{"formula": "Mg2CdBN3", "sg": "P63/mmc", "xc": "PET-OMat-S (machine-learned potential)", "lowest ω_opt(Γ) (< 0 if imaginary) [cm⁻¹]": 38.68}